DFT results

compound, space group, system, method, result, experiment
CsAg2ZrCl8, "P-1, #2", -, r²SCAN+rVV10, zz component of the Cs electric-field-gradient tensor in its principal axis system 6.72 ×10²¹ V/m²; Cs quadrupolar asymmetry parameter ηQ 0.87; absolute value of eQV_zz/h at the cesium nucleus 0.557 MHz; maximum cesium nuclear quadrupole resonance (NQR) frequency 0.110 MHz; zz component of the Ag electric-field-gradient tensor in its principal axis system -5.49 ×10²¹ V/m²; Ag quadrupolar asymmetry parameter ηQ 0.66, -
AgZn2AlO4, "I-42m, #121", -, r2SCAN, mean on-site interatomic force constant (IFC) for Ag 71 N/m; mean on-site interatomic force constant (IFC) for Zn 153 N/m; mean on-site interatomic force constant (IFC) for Al 432 N/m; mean on-site interatomic force constant (IFC) for O 227 N/m, -
Pb2V2O7, P21/c, -, r2SCAN, E_f -2.19 eV per atom, "formation enthalpy = -509.9 kcal/mol (powder, 298.15 K, from the elements, solution calorimetry)"
CrTe2F, "R-3m, #166", -, r²SCAN+rVV10, E_f -0.64 eV per atom, -
GdMoO5, "P21/c, #14", -, r2SCAN, zz component of the Gd electric-field-gradient tensor in its principal axis system -14.5 ×10²¹ V/m²; Gd quadrupolar asymmetry parameter ηQ 0.93; absolute value of eQV_zz/h at the gadolinium nucleus 446 MHz; maximum gadolinium nuclear quadrupole resonance (NQR) frequency 253 MHz; zz component of the Mo electric-field-gradient tensor in its principal axis system -7.22 ×10²¹ V/m²; Mo quadrupolar asymmetry parameter ηQ 0.67, -
InTeS, P21/c, "(110) surface, ending in Te over 2 S, from the bulk band edges", r²SCAN+rVV10, E_vac − E_CBM 4.95 eV, -
CsAuP, C2/m, -, r2SCAN, theoretical direct band gap 0.90 eV; theoretical band gap including spin-orbit coupling 0.33 eV, -
Li3V5O10, "P-1, #2", -, HSE06, largest absolute integrated magnetization in any V atomic sphere 1.50 Bohr magnetons, -
Mn2Ni3Si3, Cmcm, -, r2SCAN, "largest local moment 3.03 Bohr magnetons; magnetisation μ0M 0.00 T; spin polarization ratio at the Fermi energy (absolute value) 0.00 %; lowest energy among non-FM spin configurations, referenced to FM -60 meV per magnetic atom", -
CsNa2PuCl6, "R3, #146", -, r²SCAN+rVV10, theoretical E_gap 1.10 eV, -
film of La4Ti3O12(0001) on MoSe2(0001), -, -, r²SCAN+rVV10 with HSE06 band edges, valence band discontinuity ΔEv (positive if higher in La4Ti3O12) -1.22 eV; conduction band discontinuity ΔEc (positive if higher in La4Ti3O12) 1.87 eV, -
Sr2YCr3O8, "P4/mmm, #123", -, r²SCAN+U, magnetisation μ0M 0.23 T; spin polarization P at the Fermi energy -61 %, -
"film of cubic GeTe(100) on As2Te3(100), fit 2", -, -, r²SCAN+rVV10 with HSE06 band edges, valence band discontinuity ΔEv (positive if higher in GeTe) 0.690 eV; conduction band discontinuity ΔEc (positive if higher in GeTe) 0.306 eV, -
Ba2SrTeO6, "Fm-3m, #225", -, r2SCAN, zz component of the Ba electric-field-gradient tensor in its principal axis system 0.00 ×10²¹ V/m²; zz component of the Sr electric-field-gradient tensor in its principal axis system 0.00 ×10²¹ V/m²; zz component of the Te electric-field-gradient tensor in its principal axis system 0.00 ×10²¹ V/m²; zz component of the O electric-field-gradient tensor in its principal axis system 8.83 ×10²¹ V/m²; O quadrupolar asymmetry parameter ηQ 0.00; absolute value of eQV_zz/h at the oxygen nucleus 5.47 MHz, -
In2BiTe, "R-3m, #166", -, r²SCAN+rVV10, E_f -0.19 eV per atom, -
Sr3V2H2O5, "Immm, #71", absolute temperature 300 K, r2SCAN, a-axis phonon thermal conductivity κph 7.7 W/m-K; b-axis lattice thermal conductivity 9.9 W/m-K; lattice thermal conductivity κl in the c direction 6.3 W/m-K, -